DFT results

## K2Ni4TeSe3 (Amm2)
PBEsol+DMFT results
largest lasting moment of a d shell in the paramagnet: 0.201 μB
largest instantaneous moment of a d shell: 1.035 μB
mass enhancement of the quasiparticles: 1.673